Compound; Symmetry; System; Theory; Remark; Result
YIn3S6; P21/m; Y on In's site, site 2e at 0.98 0.25 0.7, in the growth that favours it most; r2SCAN with HSE06 band edges; -; "energy of formation for net charge +2 with the electron chemical potential at the VBM 0.06 eV; energy of formation for net charge +1 with the electron chemical potential at the VBM -0.02 eV; energy of formation for net charge 0 with the electron chemical potential at the VBM 0.04 eV"
stannite Cu2ZnGeS4; I-42m; S vacancy, in the growth that favours it most; r2SCAN with HSE06 band edges; -; "energy of formation for net charge 0 with the electron chemical potential at the VBM 1.75 eV; energy of formation for net charge -1 with the electron chemical potential at the VBM 3.78 eV; energy of formation for net charge -2 with the electron chemical potential at the VBM 5.14 eV; energy of formation for net charge -3 with the electron chemical potential at the VBM 7.24 eV"
ordered In0.75Al0.25Sb; No. 121; H at an interstitial site, at the allowed chemical potentials that minimize its formation energy; r2SCAN+rVV10 with HSE06 band edges; -; "energy of formation for net charge +1 with the electron chemical potential at the VBM 1.48 eV; energy of formation for net charge -1 with the electron chemical potential at the VBM 2.24 eV"
double perovskite Sr2NdTaO6; -; F substituting for O, Wyckoff position 4e (0.18, 0.04, 0.27), at the chemical potential limit most favorable to the defect; r2SCAN with HSE06 band edges; further charges may be stable; "energy of formation for net charge +1 with the electron chemical potential at the VBM -3.40 eV; energy of formation for net charge 0 with the electron chemical potential at the VBM 1.44 eV"
BaB2Se4; No. 9; vacancy on the B sublattice, 4a site (0.31, 0.14, 0.59), most favorable growth conditions for the defect; r2SCAN+rVV10 with HSE06 band edges; -; "energy of formation for net charge +1 with the electron chemical potential at the VBM 0.25 eV; energy of formation for net charge -1 with the electron chemical potential at the VBM 2.19 eV; energy of formation for net charge -2 with the electron chemical potential at the VBM 4.08 eV; energy of formation for net charge -3 with the electron chemical potential at the VBM 6.51 eV"
WMoSe4; P-6m2; interstitial Mo, in the growth that favours it most; r2SCAN+rVV10 with HSE06 band edges; -; "energy of formation for net charge +3 with the electron chemical potential at the VBM 3.13 eV; energy of formation for net charge +1 with the electron chemical potential at the VBM 4.46 eV"
ZnO; P63mc; Mg on Zn's site, site 2b at 1/3 2/3 0.17, in the growth that favours it most; r2SCAN with HSE06 band edges; -; energy of formation for net charge 0 with the electron chemical potential at the VBM 0.12 eV
Cu4SiP8; No. 88; C substituting for P, 16f position, fractional coordinates 0.15, 0.48, 0.1, synthesis conditions most favouring the defect; r2SCAN with HSE06 band edges; -; "energy of formation for net charge 0 with the electron chemical potential at the VBM 2.42 eV; energy of formation for net charge -1 with the electron chemical potential at the VBM 2.49 eV"
BaInGaF6; No. 156; Sn substituting for In, at the allowed chemical potentials that minimize its formation energy; r2SCAN with HSE06 band edges; further charges may be stable; "energy of formation for net charge +1 with the electron chemical potential at the VBM -1.29 eV; energy of formation for net charge 0 with the electron chemical potential at the VBM 2.18 eV; energy of formation for net charge -1 with the electron chemical potential at the VBM 4.70 eV"
Li2HfF6 (lithium hexafluorohafnate); No. 162; vacancy on the Li sublattice, at the allowed chemical potentials that minimize its formation energy; r2SCAN with HSE06 band edges; -; "energy of formation for net charge +1 with the electron chemical potential at the VBM 2.06 eV; energy of formation for net charge 0 with the electron chemical potential at the VBM 2.73 eV; energy of formation for net charge -1 with the electron chemical potential at the VBM 4.08 eV"
Cu2MoS4 (copper(I) tetrathiomolybdate); No. 111; vanadium substituting for Cu, at the allowed chemical potentials that minimize its formation energy; r2SCAN+rVV10 with HSE06 band edges; further charges may be stable; "energy of formation for net charge +2 with the electron chemical potential at the VBM 2.27 eV; energy of formation for net charge +1 with the electron chemical potential at the VBM 1.94 eV; energy of formation for net charge 0 with the electron chemical potential at the VBM 2.42 eV; energy of formation for net charge -1 with the electron chemical potential at the VBM 4.23 eV; energy of formation for net charge -2 with the electron chemical potential at the VBM 6.92 eV"
α-BeCl2; Ibam; Sc on Be's site, in the growth that favours it most; r2SCAN+rVV10 with HSE06 band edges; -; "energy of formation for net charge +1 with the electron chemical potential at the VBM -1.97 eV; energy of formation for net charge 0 with the electron chemical potential at the VBM 2.36 eV; energy of formation for net charge -1 with the electron chemical potential at the VBM 8.96 eV; energy of formation for net charge -2 with the electron chemical potential at the VBM 16.70 eV; energy of formation for net charge -3 with the electron chemical potential at the VBM 25.53 eV"